Ni8Cu6Zn in P-3m1 by DFT-r2SCAN => unit cell volume (Z = 1) 165.3 Å³, volume per atom 11.02 Å³
U3SnN in Pm-3m by DFT-r2SCAN => unit cell volume (5 atoms) 113.2 Å³, volume per atom 22.64 Å³